Calculated properties

Calculations on δ-tantalum nitride with r2SCAN meta-GGA yield a volume of the unit cell (8 atoms) of 85.43 Å³ and a volume per atom of 10.68 Å³. Calculations on BaSrSbBr [R3m] with rev-vdW-DF2 yield a unit cell volume (hexagonal axes) of 480.7 Å³ and a number of atoms in the cell of 12. With r2SCAN meta-GGA, we obtain for MgCd2GeTe4 [I-4] a unit cell volume (16 atoms) of 571.2 Å³ and a volume per atom of 35.70 Å³. With r2SCAN meta-GGA, we obtain for NaLiAlF5 [C2/c] a unit cell volume of 363.2 Å³ and a number of formula units Z of 4. Calculations on Zr5W [P-1] with DFT (PBEsol) yield a volume of the unit cell of 125.4 Å³ and a number of formula units Z of 1. With PET-OMat-S (machine-learned potential), we obtain for Cr2Ta2C3 [C2/m] a volume of the unit cell (Z = 2) of 153.5 Å³ and a volume per atom of 10.97 Å³. With rVV10, we obtain for HfTe2Se [P21/m] a cell volume of 222.2 Å³ and a number of formula units Z of 2. Calculations on MgCuAl2 [Cmcm] with PBE+D3 yield a unit-cell volume (Z = 4) of 260.5 Å³. Calculations on Ga8PAs7 [Cm] with revPBE yield a cell volume of 771.3 Å³ and a number of formula units Z of 2. With MACE-MPA-0 (machine-learned potential), we obtain for SrMn7O12 [Im-3] a conventional cell volume (Z = 2) of 430.2 Å³. With DFT-LDA, we obtain for GaAlAsSb [R3m] a conventional cell volume (hexagonal axes, 12 atoms) of 303.0 Å³. Calculations on Sr2BiScO6 [P2_1/c] with r2SCAN meta-GGA yield a cell volume of 276.2 Å³ and a number of formula units Z of 2.